DFT results

Na$_4$Ni$_5$O$_{10}$ (P-1) by r²SCAN+U -> unit cell volume (19 atoms) 192.8 Å³
U$_3$Co$_2$Ge$_7$ (Cmmm) by DFT-r2SCAN -> unit cell volume (24 atoms) 435.8 Å³
Cu$_2$MnSbS$_4$ (I-42m) by DFT-r2SCAN -> unit cell volume (Z = 2) 332.3 Å³
Be$_2$GaC (P-3m1) by DFT-r2SCAN -> unit cell volume 80.08 Å³, number of atoms in the cell 8
CsRb2ReO4 (I-4) by DFT-PBEsol -> unit cell volume 347.0 Å³, number of formula units Z 2, volume per atom 21.69 Å³
LaEuAl$_2$O$_6$ (R32) by DFT-PBE -> unit cell volume (hexagonal axes, 30 atoms) 327.9 Å³, volume per atom 10.93 Å³
In2TiTe3 (P21/m) by r²SCAN+rVV10 -> unit cell volume 348.3 Å³, number of atoms in the cell 12
Ta3W4 (R3) by DFT-PBE -> unit cell volume (hexagonal axes) 354.6 Å³, number of formula units Z 3
Zn$_2$Si (Fm-3m) by DFT-r2SCAN -> unit cell volume 199.2 Å³, number of formula units Z 4
Sr$_8$MnHf$_7$N$_{16}$ (C2/m) by r²SCANh -> unit cell volume 897.3 Å³, number of atoms in the cell 64
Li$_4$Be$_4$AsP$_3$ (Imm2) by DFT-HSE06 -> unit cell volume 342.8 Å³, number of atoms in the cell 24
Cu$_2$GeTe$_3$ (Imm2) by r²SCAN+rVV10 -> unit cell volume (12 atoms) 316.6 Å³
Pb$_4$SnTe$_5$ (R-3m) by MACE-MPA-0 (machine-learned potential) -> unit cell volume (hexagonal axes, Z = 3) 1047 Å³
CrB-type YSi (Cmcm) by DFT-r2SCAN -> unit cell volume (8 atoms) 173.8 Å³
Sc$_2$Zr$_6$Ir (R-3) by DFT-r2SCAN -> unit cell volume (hexagonal axes) 600.8 Å³, number of atoms in the cell 27
Hf$_2$Mn (I4/mmm) by HSEsol+SOC -> unit cell volume 105.1 Å³, number of atoms in the cell 6
LuZrPd$_2$Sb$_2$ (P-3m1) by DFT-r2SCAN -> unit cell volume 124.4 Å³, number of formula units Z 1, volume per atom 20.74 Å³
In5AsSb4 (R3m) by DFT-r2SCAN -> unit cell volume (hexagonal axes, 30 atoms) 1016 Å³
BeS (P6$_3$mc) by DFT-r2SCAN -> unit cell volume (8 atoms) 115.5 Å³
Ti2VTe (P42/mmc) by DFT-PBE -> unit cell volume 132.2 Å³, number of atoms in the cell 8
RuPtNi$_4$Si$_6$ (I-42m) by DFT (LDA) -> unit cell volume 315.1 Å³, number of atoms in the cell 24
NbMoSi$_4$ (Cmmm) by DFT-PBE -> unit cell volume (12 atoms) 170.2 Å³
CoTe (P6$_3$/mmc) by DFT-r2SCAN -> unit cell volume 68.95 Å³, number of atoms in the cell 4, volume per atom 17.24 Å³
La2TiZnSb2O2 (P-4m2) by DFT-r2SCAN -> unit cell volume (Z = 1) 172.5 Å³